Simulation summary

r2SCAN+rVV10 gives Li(NH3)2NH2 (space group C2221) an electron mass (along b) of 0.44 m_e, an electron mass (along c) of 0.52 m_e and an electron mass (along a) of 0.54 m_e. DFT (r2SCAN) gives tetragonal KF4 (space group P4/mbm, No. 127) an electron mass (in the ab plane) of 5.2 m_e and an electron mass (along c) of 0.79 m_e.